DFT results

We ran r2SCAN on Y₂ScIn₃ [P4/mmm, No. 123] and found that its Drude plasma frequency is 3.29 eV, its √⟨v_F²⟩ is 4.41 ×10⁵ m/s, its product of electrical resistivity ρ and carrier mean free path λ is 23.7 ×10⁻¹⁶ Ω m², its minimum plasma energy ħω_p is 2.52 eV, its highest plasma frequency ω_p in any direction is 3.62 eV and its resistivity scaling figure of merit ρλ for the best axis is 20.7 ×10⁻¹⁶ Ω m².

When Rh5IrGa6 [Immm] is calculated with r2SCAN, the Drude plasma frequency is 4.83 eV, the √⟨v_F²⟩ is 5.86 ×10⁵ m/s, the product of electrical resistivity ρ and carrier mean free path λ is 15.3 ×10⁻¹⁶ Ω m², the minimum plasma energy ħω_p is 4.82 eV, the highest plasma frequency ω_p in any direction is 4.85 eV and the resistivity scaling figure of merit ρλ for the best axis is 14.6 ×10⁻¹⁶ Ω m².

When Mn₃FeAs₄ [P2/m, No. 10] is calculated with r2SCAN, the Drude plasma frequency is 4.68 eV, the √⟨v_F²⟩ is 5.75 ×10⁵ m/s, the product of electrical resistivity ρ and carrier mean free path λ is 15.4 ×10⁻¹⁶ Ω m², the minimum plasma energy ħω_p is 4.62 eV, the highest plasma frequency ω_p in any direction is 4.74 eV and the resistivity scaling figure of merit ρλ for the best axis is 14.6 ×10⁻¹⁶ Ω m².

When Ti₂NbMo [Cmcm, No. 63] is calculated with r2SCAN, the Drude plasma frequency is 5.25 eV, the √⟨v_F²⟩ is 3.92 ×10⁵ m/s, the product of electrical resistivity ρ and carrier mean free path λ is 7.42 ×10⁻¹⁶ Ω m², the minimum plasma energy ħω_p is 4.75 eV, the highest plasma frequency ω_p in any direction is 6.05 eV and the resistivity scaling figure of merit ρλ for the best axis is 5.54 ×10⁻¹⁶ Ω m².

We ran r2SCAN on CaPd₄In₆ [I-42m, No. 121] and found that its Drude plasma frequency is 3.63 eV, its √⟨v_F²⟩ is 4.60 ×10⁵ m/s, its product of electrical resistivity ρ and carrier mean free path λ is 18.3 ×10⁻¹⁶ Ω m², its minimum plasma energy ħω_p is 3.51 eV, its highest plasma frequency ω_p in any direction is 3.69 eV and its resistivity scaling figure of merit ρλ for the best axis is 17.7 ×10⁻¹⁶ Ω m².

When TiNbMn [Imma, No. 74] is calculated with r2SCAN, the Drude plasma frequency is 3.58 eV, the √⟨v_F²⟩ is 3.67 ×10⁵ m/s, the product of electrical resistivity ρ and carrier mean free path λ is 15.4 ×10⁻¹⁶ Ω m², the minimum plasma energy ħω_p is 3.02 eV, the highest plasma frequency ω_p in any direction is 4.41 eV and the resistivity scaling figure of merit ρλ for the best axis is 10.7 ×10⁻¹⁶ Ω m².

We ran r2SCAN on RbTl₄F₁₂ [Im-3m, No. 229] and found that its Drude plasma frequency is 2.73 eV, its √⟨v_F²⟩ is 9.41 ×10⁵ m/s and its product of electrical resistivity ρ and carrier mean free path λ is 61.9 ×10⁻¹⁶ Ω m².

We ran r2SCAN on Y₃Ag₄Al₄ [Immm, No. 71] and found that its Drude plasma frequency is 3.95 eV, its √⟨v_F²⟩ is 5.07 ×10⁵ m/s, its product of electrical resistivity ρ and carrier mean free path λ is 17.6 ×10⁻¹⁶ Ω m², its minimum plasma energy ħω_p is 2.49 eV, its highest plasma frequency ω_p in any direction is 5.29 eV and its resistivity scaling figure of merit ρλ for the best axis is 10.6 ×10⁻¹⁶ Ω m².

We ran r2SCAN on Nb₃B₃C [Cmcm, No. 63] and found that its Drude plasma frequency is 3.97 eV, its √⟨v_F²⟩ is 5.35 ×10⁵ m/s, its product of electrical resistivity ρ and carrier mean free path λ is 17.6 ×10⁻¹⁶ Ω m², its minimum plasma energy ħω_p is 2.47 eV, its highest plasma frequency ω_p in any direction is 4.56 eV and its resistivity scaling figure of merit ρλ for the best axis is 13.4 ×10⁻¹⁶ Ω m².

We ran r2SCAN on Ba₂Rh₄InSn₃ [P-4m2, No. 115] and found that its Drude plasma frequency is 3.45 eV, its √⟨v_F²⟩ is 4.53 ×10⁵ m/s, its product of electrical resistivity ρ and carrier mean free path λ is 19.7 ×10⁻¹⁶ Ω m², its minimum plasma energy ħω_p is 2.72 eV, its highest plasma frequency ω_p in any direction is 3.76 eV and its resistivity scaling figure of merit ρλ for the best axis is 16.0 ×10⁻¹⁶ Ω m².

When Sc2CoNi [Fm-3m] is calculated with r2SCAN, the Drude plasma frequency is 4.75 eV, the √⟨v_F²⟩ is 6.26 ×10⁵ m/s, the product of electrical resistivity ρ and carrier mean free path λ is 14.0 ×10⁻¹⁶ Ω m² and the charge-current spin polarization P_j is 87 %.

When LiCoGe [P4/nmm, No. 129] is calculated with r2SCAN, the Drude plasma frequency is 3.24 eV, the √⟨v_F²⟩ is 4.61 ×10⁵ m/s, the product of electrical resistivity ρ and carrier mean free path λ is 22.8 ×10⁻¹⁶ Ω m², the minimum plasma energy ħω_p is 2.05 eV, the highest plasma frequency ω_p in any direction is 3.70 eV and the resistivity scaling figure of merit ρλ for the best axis is 18.2 ×10⁻¹⁶ Ω m².

We ran r2SCAN on ThTiPt₄Al₂ [R-3m, No. 166] and found that its Drude plasma frequency is 2.31 eV, its √⟨v_F²⟩ is 3.25 ×10⁵ m/s, its product of electrical resistivity ρ and carrier mean free path λ is 32.8 ×10⁻¹⁶ Ω m², its minimum plasma energy ħω_p is 1.53 eV, its highest plasma frequency ω_p in any direction is 2.61 eV and its resistivity scaling figure of merit ρλ for the best axis is 25.8 ×10⁻¹⁶ Ω m².

We ran r2SCAN on YCu6Al6 [Immm] and found that its Drude plasma frequency is 5.39 eV, its √⟨v_F²⟩ is 8.22 ×10⁵ m/s, its product of electrical resistivity ρ and carrier mean free path λ is 14.5 ×10⁻¹⁶ Ω m², its minimum plasma energy ħω_p is 4.82 eV, its highest plasma frequency ω_p in any direction is 6.29 eV and its resistivity scaling figure of merit ρλ for the best axis is 10.6 ×10⁻¹⁶ Ω m².

We ran r2SCAN on Ru₂IrGa₃ [P4/mmm, No. 123] and found that its Drude plasma frequency is 6.45 eV, its √⟨v_F²⟩ is 5.98 ×10⁵ m/s, its product of electrical resistivity ρ and carrier mean free path λ is 8.77 ×10⁻¹⁶ Ω m², its minimum plasma energy ħω_p is 5.83 eV, its highest plasma frequency ω_p in any direction is 6.74 eV and its resistivity scaling figure of merit ρλ for the best axis is 7.90 ×10⁻¹⁶ Ω m².

We ran r2SCAN on Mg₈Pt₂In [C2/m, No. 12] and found that its Drude plasma frequency is 5.07 eV, its √⟨v_F²⟩ is 7.93 ×10⁵ m/s, its product of electrical resistivity ρ and carrier mean free path λ is 16.2 ×10⁻¹⁶ Ω m², its minimum plasma energy ħω_p is 4.44 eV, its highest plasma frequency ω_p in any direction is 5.68 eV and its resistivity scaling figure of merit ρλ for the best axis is 13.7 ×10⁻¹⁶ Ω m².